DFT results

SrRuO₄ [I4₁/a], (001) surface plane, terminated by 2 O over SrRu, from the bulk band edges by hybrid DFT (HSE06) -> E_vac − E_VBM 6.45 eV
Sc₂Pd₂Pb [P4/mbm] by r²SCAN-L (remark: doubtful) -> density of states within about 0.2 eV of the Fermi energy 0.503 states/eV per atom
Tb2Fe2Si2C [C2/m] by DFT (r2SCAN) -> largest local spin moment inside an atomic sphere, neglecting 4f moments 1.48 μB
RbNa₂MnI₆ [P1] by r²SCAN+U+rVV10 -> total DOS at the Fermi energy calculated with SOC 0.12 per eV per atom
V₃Ag₂ [I4/mmm] by PET-OMat-S (machine-learned potential) (remark: without LO-TO splitting) -> ω_max(Γ) 306 cm⁻¹
Ca₃Cu₄Si₄ [Immm] by DFT (r2SCAN) -> ρλ product along the least favorable axis 23.8 ×10⁻¹⁶ Ω m²
Sc₃Rh₄P₄ [Immm] by DFT (r2SCAN) -> Re(ε) at 633 nm 12, ε2 at 633 nm 17
SrMgAuSi₂ [I4̄m2] by DFT-LDA -> V/N 19.5 Å3/atom
ordered InI₀.₈Cl₀.₂ [I4] by r²SCAN+rVV10 -> mean In Bader volume 30.7 Å³, mean I Bader volume 45.7 Å³, mean Cl Bader volume 29.1 Å³
MgCu₂TiO₄ [I4̄] by DFT (r2SCAN) -> calculated bandgap energy 0.57 eV
TaWS₂Te₂ [P3m1] by rVV10 (remark: without LO-TO splitting) -> ω_max(Γ) 354 cm⁻¹
ZnF₂(100)–Sb(0001) interface by r²SCAN+rVV10 -> metal–substrate distance 2.64 angstrom
AgSBr₃ [P1̄] by r²SCAN+rVV10 -> V/N 27.5 Å3/atom
Zn3V2O8 [Cmce] by DFT (r2SCAN) -> highest zone-centre vibrational wavenumber excluding the longitudinal-optical (LO) shift 899 cm⁻¹, position of the strongest Raman peak between 700 and 1400 cm⁻¹ 860 cm⁻¹, Raman efficiency of the most intense line between 700 and 1400 cm⁻¹ 983.8 10⁻⁹ per cm and steradian, Raman area ratio A_peak/A_total (strongest peak within 700–1400 cm⁻¹ over full spectrum) 53 %, Raman efficiency summed over all non-longitudinal modes between 700 and 1400 cm⁻¹ 1074.0 10⁻⁹ per cm and steradian
YSc₂Mg₉ [R3̄m] by DFT (r2SCAN) -> orbital-resolved DOS at EF for Y 4d (eV⁻¹ per Y atom) 1.49, orbital-resolved DOS at EF for Sc 3d (eV⁻¹ per Sc atom) 2.12
Hf3ZnAl2 [P4/mmm] by DFT (r2SCAN) -> Vzz at the Zn nucleus -4.01 ×10²¹ V/m², Zn-site field-gradient asymmetry parameter 0.00, size of the Zn NMR quadrupolar coupling CQ 11.8 MHz, highest NQR transition frequency for Zn 3.54 MHz, Vzz at the Al nucleus -2.55 ×10²¹ V/m², Al-site field-gradient asymmetry parameter 0.00
WC-terminated W₂C(110)–RuAl(110) interface by r²SCAN+rVV10 -> work of interfacial separation per unit area 4.45 J/m², W_adh (upper limit 2 × metal surface energy) 4.45 J/m², contact angle 49.7 °, metal–substrate distance 1.46 angstrom
yttrium metaborate (YB₃O₆) [Ibam], Y-site Zr by hybrid DFT (HSE06) -> (0/+1) donor level above the valence band 4.34 eV, (0/+1) donor level below the conduction band 2.59 eV
Pd₄CdAg₂ [Immm] by PBEsol+DMFT -> largest long-lived d-shell local moment in the paramagnetic state 0.018 μB, maximum instantaneous local moment of a d shell 0.562 μB, QP mass enhancement 1.017
ZrPSe [Immm] by DFT (r2SCAN) -> ρλ product along the least favorable axis 327 ×10⁻¹⁶ Ω m²
ScCu₂Ga₃ [Immm] by DFT (r2SCAN) -> number of 3d electrons per scandium atom in filled states 1.9, occupied Sc 3d band center relative to the Fermi level -2.17 eV, number of 3d electrons per copper atom in filled states 9.7, occupied Cu 3d band center relative to the Fermi level -3.68 eV, number of 4s electrons per gallium atom in filled states 1.2, occupied Ga 4s band center relative to the Fermi level -6.65 eV
Ba₄AgCuO₆ [Cmcm], temperature: 300 K by DFT (r2SCAN) -> cutoff frequency for 50% of the phonon heat transport in 100 nm grains 54 cm⁻¹, cutoff frequency for 90% of the phonon heat transport in 100 nm grains 210 cm⁻¹
Sc₄SnC₂Sb [P6̄m2] by PET-OMAD-S (machine-learned potential) -> c44 53.00 GPa, Poisson's ratio (Hill) 0.246, polycrystalline longitudinal elastic wave velocity vl 5.627 km s⁻¹, transverse elastic wave velocity in the polycrystal 3.267 km s⁻¹, elastic Debye temperature θD 414.6 K
Ca₂TiTaO₆ [C2/m] by r²SCAN+U -> Vzz at the Ca nucleus -2.45 ×10²¹ V/m², Ca-site field-gradient asymmetry parameter 0.45, size of the Ca NMR quadrupolar coupling CQ 2.42 MHz, highest NQR transition frequency for Ca 0.508 MHz, Vzz at the Ti nucleus 5.97 ×10²¹ V/m², Ti-site field-gradient asymmetry parameter 0.07